DFT results

Compound & Symmetry & Method & Remark & Result \\
\hline
MnIr2Sn4 & R-3m & HSE06 & not the ground state; doubtful: it relaxed to a cell whose proportions differ from the given one's by over 8% & cell volume V (hexagonal axes, 21 atoms) 416.6 Å³ \\
ScPtRhZn intermetallic & I4̄m2 & MACE-MPA-0 (machine-learned potential) & - & cell volume V (Z = 2) 124.4 Å³ \\
barium gallium antimonide (Ba₆GaSb₂) & P6̄2m & r2SCAN & - & cell volume V 380.2 Å³; number of formula units Z 1; volume per atom 42.24 Å³ \\
zinc-blende Si₀.₅Ge₀.₅ & - & CHGNet 0.3.0 (machine-learned potential) & - & cell volume V 177.0 Å³; number of atoms in the cell 8 \\
KNaSi₂O₅ & P2₁ & r2SCAN & - & cell volume V 263.5 Å³; number of atoms in the cell 18 \\
V₂Sn₂S₇Se & P3m1 & PET-OMat-S+D3(BJ) (machine-learned potential) & - & cell volume V (12 atoms) 241.2 Å³; volume per atom 20.10 Å³ \\
Ni4SiGe3 & Pm & PBE & - & cell volume V 106.9 Å³; number of formula units Z 1 \\
A15 V₃Sn & - & PET-MAD-S 1.6 (machine-learned potential) & - & cell volume V (Z = 2) 119.7 Å³ \\
ordered PbS₀.₇₅Se₀.₂₅ & Pmmn & PET-OMAD-S (machine-learned potential) & - & cell volume V 422.4 Å³; number of atoms in the cell 16 \\
Tl2Y2S3O & Pm & PBE & - & cell volume V (Z = 1) 201.4 Å³ \\
hafnium titanium tungsten silicide (HfTiWSi₆) & P2 & PBEsol & - & cell volume V (Z = 1) 127.9 Å³ \\
V₁₀CuAg intermetallic & C2/m & PET-MAD-S 1.6 (machine-learned potential) & - & cell volume V (24 atoms) 323.3 Å³ \\